DFT results

Compound; Space group; Method; Energy above the convex hull [meV atom⁻¹]; Atomisation energy per atom [eV/atom]; DOS(E_F) [per eV per atom]; Band value of the electronic specific heat coefficient [mJ/(mol K²)]; ρ_calc [g/cm3]
Mg2RhPd9; P4/mmm, no. 123; r2SCAN; 38; 4.11; 1.03; 29.2; 10.23